| Formula | Space group | Functional | Result | experiment |
|---|---|---|---|---|
| trigonal LiTbCu2P2 | P-3m1 | DFT-r2SCAN | shear modulus 62.8 GPa; modulus of elasticity 154 GPa; transverse contraction ratio 0.23; volumetric mass density 6.55 g cm⁻³; bulk modulus of elasticity 89.8 GPa; universal anisotropy index A^U 1.4 | - |
| tetragonal DyFeSi | P4/nmm | DFT-r2SCAN | shear modulus 49.3 GPa; modulus of elasticity 126 GPa; transverse contraction ratio 0.28; volumetric mass density 7.58 g cm⁻³; bulk modulus of elasticity 94.9 GPa; universal anisotropy index A^U 0.69 | - |
| tetragonal La5PTe4 | I4/mmm | r2SCAN+rVV10 | shear modulus 30.3 GPa; modulus of elasticity 78.3 GPa; transverse contraction ratio 0.29; volumetric mass density 6.32 g cm⁻³; bulk modulus of elasticity 62.3 GPa; universal anisotropy index A^U 2.4 | - |
| AuCdSb | F-43m | DFT-r2SCAN | shear modulus 17 GPa; modulus of elasticity 48 GPa | - |
| orthorhombic Ca3Mg4Zn4 | Immm | DFT-r2SCAN | shear modulus 16.5 GPa; modulus of elasticity 43.4 GPa; transverse contraction ratio 0.32; volumetric mass density 3.06 g cm⁻³; bulk modulus of elasticity 39.3 GPa; universal anisotropy index A^U 3.0 | - |
| cubic IrAsSe | P213 | DFT-r2SCAN | shear modulus 111 GPa; modulus of elasticity 272 GPa; transverse contraction ratio 0.23; volumetric mass density 10.8 g cm⁻³; bulk modulus of elasticity 168 GPa; universal anisotropy index A^U 0.24 | IrAsSe (pyrite type, Pa-3): density 10.97 g/cm³ (298 K, X-ray density) |
| MgRu2Sn2 | P4/mbm | DFT-r2SCAN | shear modulus 50.9 GPa; modulus of elasticity 137 GPa; transverse contraction ratio 0.34; volumetric mass density 8.65 g cm⁻³; bulk modulus of elasticity 146 GPa; universal anisotropy index A^U 1.2 | - |
| hexagonal Sc2Co3Ge | P63/mmc | DFT-r2SCAN | shear modulus 71.3 GPa; modulus of elasticity 181 GPa; transverse contraction ratio 0.27; volumetric mass density 6.51 g cm⁻³; bulk modulus of elasticity 131 GPa; universal anisotropy index A^U 0.27 | - |
| hexagonal SrAgBi | P63/mmc | r2SCAN+rVV10 | shear modulus 27.0 GPa; modulus of elasticity 67.1 GPa; transverse contraction ratio 0.24; volumetric mass density 7.58 g cm⁻³; bulk modulus of elasticity 39.4 GPa; universal anisotropy index A^U 0.52 | - |
| cubic ScTe | Fm-3m | r2SCAN+rVV10 | shear modulus 34 GPa; modulus of elasticity 87 GPa | - |
| RbAuI6 | P-1 | r2SCAN+rVV10 | shear modulus 4.3 GPa; modulus of elasticity 11.3 GPa; transverse contraction ratio 0.32; volumetric mass density 5.30 g cm⁻³; bulk modulus of elasticity 9.6 GPa; universal anisotropy index A^U 9.9 | - |
| triclinic LaAu8Al2 | P-1 | DFT-r2SCAN | shear modulus 28.0 GPa; modulus of elasticity 77.7 GPa; transverse contraction ratio 0.39; volumetric mass density 14.2 g cm⁻³; bulk modulus of elasticity 113 GPa; universal anisotropy index A^U 0.68 | - |